First-principles data

Q: What does r2SCAN+rVV10 give for amorphous Ga13In8Se79 (remark: a learned potential made the glass; its conductivities tend to be high)?
A: The Cahill–Pohl κ_min at room temperature is 0.29 W/m-K, the high-temperature minimum thermal conductivity (Cahill model) is 0.29 W/m-K, the vL is 2.38 km/s and the vT is 1.29 km/s.

Task: estimate the r2SCAN+rVV10 result for a-Ge6S17Te77 (remark: a learned potential made the glass; the alloy has partly unmixed; its conductivities tend to be high).
Answer: Cahill–Pohl κ_min at room temperature 0.23 W/m-K, high-temperature minimum thermal conductivity (Cahill model) 0.24 W/m-K, vL 2.19 km/s and vT 1.16 km/s

Q: What does r2SCAN+rVV10 give for a-Zn0.78In0.14Sn0.08O1.15 (remark: a learned potential made the glass)?
A: The Cahill–Pohl κ_min at room temperature is 0.93 W/m-K, the high-temperature minimum thermal conductivity (Cahill model) is 1.0 W/m-K, the vL is 5.09 km/s and the vT is 2.50 km/s.

Q: What does r2SCAN+rVV10 give for amorphous B70Na30 oxide (remark: a learned potential made the glass)?
A: The Cahill–Pohl κ_min at room temperature is 1.0 W/m-K, the high-temperature minimum thermal conductivity (Cahill model) is 1.1 W/m-K, the vL is 4.84 km/s and the vT is 2.65 km/s.

Q: What does r2SCAN+rVV10 give for a-Ge19In11Se70 (remark: a learned potential made the glass; its conductivities tend to be high)?
A: The Cahill–Pohl κ_min at room temperature is 0.27 W/m-K, the high-temperature minimum thermal conductivity (Cahill model) is 0.27 W/m-K, the vL is 2.25 km/s and the vT is 1.22 km/s.

Task: estimate the r2SCAN+rVV10 result for a-As6Ge25In20Se49 (remark: a learned potential made the glass; its conductivities tend to be high).
Answer: Cahill–Pohl κ_min at room temperature 0.37 W/m-K, high-temperature minimum thermal conductivity (Cahill model) 0.37 W/m-K, vL 2.93 km/s and vT 1.56 km/s

Task: estimate the r2SCAN+rVV10 result for a-Si0.65Ba0.35OxNy (N/(N+O) = 0.55) (remark: a learned potential made the glass).
Answer: Cahill–Pohl κ_min at room temperature 0.91 W/m-K, high-temperature minimum thermal conductivity (Cahill model) 1.0 W/m-K, vL 5.33 km/s and vT 2.96 km/s

Q: What does r2SCAN+rVV10 give for a-Si0.76Al0.24OxNy (N/(N+O) = 0.57) (remark: a learned potential made the glass)?
A: The Cahill–Pohl κ_min at room temperature is 1.5 W/m-K, the high-temperature minimum thermal conductivity (Cahill model) is 2.1 W/m-K, the vL is 8.77 km/s and the vT is 5.04 km/s.

Task: estimate the r2SCAN+rVV10 result for amorphous Ta60Si40 oxide (remark: a learned potential made the glass).
Answer: Cahill–Pohl κ_min at room temperature 0.81 W/m-K, high-temperature minimum thermal conductivity (Cahill model) 0.88 W/m-K, vL 4.34 km/s and vT 2.50 km/s

Q: What does r2SCAN+rVV10 give for a-Ta2O5-PbO-Nb2O5 (42.6 mol% Ta2O5 and 4.4 mol% Nb2O5, balance PbO) (remark: a learned potential made the glass)?
A: The Cahill–Pohl κ_min at room temperature is 0.55 W/m-K, the high-temperature minimum thermal conductivity (Cahill model) is 0.58 W/m-K, the vL is 3.18 km/s and the vT is 1.65 km/s.

Task: estimate the r2SCAN+rVV10 result for a-In0.58Sn0.42O1.71 (remark: a learned potential made the glass).
Answer: Cahill–Pohl κ_min at room temperature 0.91 W/m-K, high-temperature minimum thermal conductivity (Cahill model) 1.0 W/m-K, vL 5.07 km/s and vT 2.54 km/s

Task: estimate the r2SCAN+rVV10 result for a-HfO2-Ta2O5-ZrO2 (18.6 mol% ZrO2 and 9.3 mol% Ta2O5, balance HfO2) (remark: a learned potential made the glass).
Answer: Cahill–Pohl κ_min at room temperature 0.88 W/m-K, high-temperature minimum thermal conductivity (Cahill model) 0.97 W/m-K, vL 4.66 km/s and vT 2.41 km/s